[vdW-DF2] RuIrCo (Pmm2): net magnetization = 0.39 Bohr magnetons per atom
[HSE06] SrLa2S2F4 (I4/mmm), ε_biax = -0.5% in the (001) plane: frequency of the lowest Γ-point optical mode (negative values denote imaginary frequencies) = 73.01 cm⁻¹
[r²SCAN] MgScRhPt (F-43m), (110) surface, 4.5 Å film: mean NN distance = 2.621 angstrom, slab thickness between the outermost nuclei = 2.530 angstrom, smallest interatomic separation = 2.562 angstrom
[MGGAC] Ru5Al2In (Cmmm): calculated E_g = 0.00 eV
[r²SCAN] Ba2Rh3IrSb4 (P-4m2): slope of ln(magnetic moment) vs. ln(volume) = 2.26, B = 95.2 GPa
[r²SCAN] ScTi14Re5OsB18 (Pm): calculated E_g = 0.00 eV
[r²SCAN] Sr2Sn3O8 (P63mc): CBM Sn(s) fraction = 24.5 %
[r2SCAN+D4] Bi2PoTeS (P21/m): net magnetization = 0.00 Bohr magnetons per atom